Calculated properties

K<sub>4</sub>Sn<sub>4</sub>As<sub>2</sub>SbP [Cm]; DFT (PBEsol); cell volume V: 754.7 Å³; number of atoms in the cell: 24; volume per atom: 31.45 Å³
antifluorite Rb2O [Fm-3m]; r2SCAN meta-GGA; cell volume V (Z = 4): 307.2 Å³